| Crystal | Symmetry | Case | Functional | n at 589 nm including e–h interaction | observed |
|---|---|---|---|---|---|
| zincblende MgSe | F-43m, #216 | +0.75% biaxial strain in the (111) plane | G0W0+BSE | 2.226 | unstrained MgSe (phase not stated): refractive index 2.44 (at 589 nm) |